First-principles data

Gd5Y11O24 [P1] by r2SCAN -> elastic constant (C24) 0.1 GPa, elastic constant (C25) 0.3 GPa, elastic constant (C26) -9.3 GPa, elastic constant (C34) -0.2 GPa, elastic constant (C35) 0.3 GPa, elastic constant (C36) 9.1 GPa